DFT results

Th13Co8Au6Sn13 in R3; r2SCAN; volume of the unit cell (hexagonal axes) 2950 Å³; number of formula units Z 3; volume per atom 24.58 Å³
KInS2 in R-3m; SevenNet-0 (machine-learned potential); unit cell volume (hexagonal axes) 297.6 Å³; number of formula units Z 3
NaScPuBr6 in P-31c; r2SCAN+rVV10; volume of the conventional unit cell (Z = 2) 558.7 Å³
delafossite ScCuO2 in R-3m; CHGNet 0.3.0 (machine-learned potential); unit-cell volume (hexagonal axes, Z = 3) 156.4 Å³
ordered InP0.5As0.5 in P-4m2; PET-OMAD-S (machine-learned potential); cell volume (4 atoms) 107.1 Å³
ScFe6Ge4 in R-3m; r2SCAN (remark: not the ground state); cell volume V (hexagonal axes) 452.5 Å³; number of formula units Z 3
AlB3N4 in P-6m2; PET-OMat-S+D3(BJ) (machine-learned potential); cell volume 89.72 Å³; number of formula units Z 1
SrLa2Al2O7 in I4/mmm; r2SCANh; volume of the conventional unit cell (24 atoms) 309.8 Å³
FeVO4 (iron vanadate) in P-421m; PBE+U; volume of the conventional unit cell (12 atoms) 123.8 Å³
HfGeO4 (hafnium germanate) in Cmmm; PBEsol; conventional cell volume 131.1 Å³; number of atoms in the cell 12; volume per atom 10.92 Å³
ZrSn3S6Se2 in R-3m; PET-MAD-S 1.6 (machine-learned potential); conventional cell volume (hexagonal axes) 889.0 Å³; number of atoms in the cell 36
Cs2PbSnBr2Cl4 in I4/mmm; PBEsol; cell volume V (20 atoms) 718.8 Å³
Cs2YbBrCl3 in Cmmm; PBEsol; unit cell volume (28 atoms) 970.5 Å³; volume per atom 34.66 Å³
NiAs-type chromium antimonide in P63/mmc; MACE-MPA-0 (machine-learned potential); volume of the unit cell (4 atoms) 84.92 Å³
TiSiO4 (titanium orthosilicate) in Cmmm; MACE-MPA-0+D3(BJ) (machine-learned potential); volume of the unit cell (12 atoms) 109.2 Å³
Fe2TeO6 in P42/mnm; r2SCANh; unit-cell volume 191.9 Å³; number of formula units Z 2; volume per atom 10.66 Å³
KTlPdClBr3 in Pm; r2SCAN+SOC; conventional cell volume 232.6 Å³; number of formula units Z 1; volume per atom 33.24 Å³
Mg3CdS4 in R-3m; HSEsol; unit-cell volume (hexagonal axes) 428.6 Å³; number of formula units Z 3
Cd3BeTe4 in P-43m; r2SCAN; cell volume 253.6 Å³; number of atoms in the cell 8
Sc2Mn3Ru in P63/mmc; PBEsol; unit cell volume 168.5 Å³; number of formula units Z 2; volume per atom 14.04 Å³
RbKBa4Bi2O10 in C2/m; PBEsol; cell volume V 670.9 Å³; number of formula units Z 2
NbCoPtAl in F-43m; MACE-MPA-0 (machine-learned potential); unit cell volume (16 atoms) 234.7 Å³
T1-phase sodium niobate in Cmcm; PBEsol; unit cell volume (Z = 8) 470.8 Å³; volume per atom 11.77 Å³
NaBaBi in P4/nmm; PBEsol; unit cell volume (Z = 2) 216.4 Å³